Calculated properties

Within EAM (force field), Ag1 Al4 (space group I4/mmm) is found to have a cell volume (10 atoms) of 166.4 Å³.

Sr(N3)2 (space group Fd-3m) was studied in r2SCAN, where its unit-cell volume equals 4716 Å³ and its number of atoms in the cell equals 56.

C1 Mn1 O3 (space group P2/c) was studied in r²SCAN+U, where its volume of the conventional unit cell (10 atoms) equals 107.2 Å³.

Within PBEsol, Ti4MoRh3 (space group P4/mmm) is found to have a unit cell volume (8 atoms) of 117.1 Å³.

Within PBEsol, CoMoSe4 (space group P2/c) is found to have a unit cell volume (12 atoms) of 214.7 Å³.

Cs3 Cu1 O2 (space group P4_12_12) was studied in r²SCAN+U, where its volume of the conventional unit cell (24 atoms) equals 656.4 Å³.

O5 Ta1 W1 (space group P-1) was studied in r²SCAN+U, where its unit cell volume equals 167.6 Å³ and its number of formula units Z equals 2.

Within PET-OMat-S+D3(BJ) (machine-learned potential), Al1 Bi1 In1 P1 (space group Cm) is found to have a unit-cell volume (Z = 2) of 229.3 Å³ and a volume per atom of 28.66 Å³.

Mn1 O3 Si1 (space group P2_1/c) was studied in PBE0, where its conventional cell volume equals 469.2 Å³, its number of atoms in the cell equals 40 and its volume per atom equals 11.73 Å³.

Mo2Ni (space group I4/mcm) was studied in PET-OMat-S (machine-learned potential), where its unit cell volume equals 169.6 Å³ and its number of formula units Z equals 4.

Within PET-OMat-S (machine-learned potential), Hf1 Mn1 Si2 Zr1 (space group C2/m) is found to have a unit cell volume (20 atoms) of 322.3 Å³.

Bi2 Sc2 Se1 Te1 (space group P4mm) was studied in PET-OMAD-S (machine-learned potential), where its volume of the conventional unit cell equals 151.9 Å³, its number of formula units Z equals 1 and its volume per atom equals 25.32 Å³.